Calculated properties

formula  space group  system  functional  remark  result
orthorhombic LaScO3  Pnma  at 300 K  r2SCAN  -  median heat-carrier MFP 72 nm; thermal-conductivity-weighted median phonon group velocity 3.3 km/s; median τ$_{ph}$ (heat carriers) 19 ps
VNi$_{15}$Sb$_4$  P4/mmm  -  r2SCAN  -  density of states at the Fermi energy 0.82 per eV per atom
Ca$_2$LaAu$_3$  Cmmm  -  r2SCAN  -  ρλ along the worst axis 19.0 ×10⁻¹⁶ Ω m²
Ba$_4$BiAsO$_8$  Cmmm  +1.5% uniaxial strain along [100]  HSE06  -  lowest optical-branch frequency at the BZ center (negative for an imaginary mode) -41.16 cm⁻¹
K$_3$La$_3$ZrSe$_8$  R$\bar{3}$m  -  HSE06  -  calculated min. direct gap 2.45 eV; calculated SOC-corrected band gap 2.30 eV; calculated direct gap E$_g$,dir with spin-orbit coupling included 2.30 eV
WMnAs$_2$  Pmn2$_1$  -  r2SCAN  -  average net Bader charge per W atom 0.74 e; average net Bader charge per Mn atom 0.80 e; average net Bader charge per As atom -0.77 e
Sr$_2$ZrSnO$_6$  Pm  -  r2SCANh  -  calculated energy gap 4.24 eV
AgCuCdSiTe$_4$  I$\bar{4}$  +0.8% biaxial strain in the (001) plane  PET-OMat-S (machine-learned potential)  -  volume 30.6 A^3/atom
Sn3SeTe2  P-3m1  (11-20) surface, 6.5 Å film  r2SCAN  doubtful  vacuum work function 4.34 eV
Sr$_2$Bi$_2$O$_7$  Imma  -  r2SCAN shifted to the HSE06 gap  -  refractive index at 589 nm for light polarized along a 2.36; refractive index at 589 nm for light polarized along b 2.34; index of refraction along c at a wavelength of 589 nm 2.34
Mg$_3$Si$_4$O$_{10}$(O$_2$)  Cc  -  r2SCAN+rVV10  -  C44 16.3 GPa; C55 3.5 GPa; C66 81.3 GPa; C15 -7.8 GPa; C25 -6.1 GPa; C35 -0.8 GPa
half-Heusler TiPtGe  F$\bar{4}$3m  -  r2SCAN  -  formation energy -0.97 eV/atom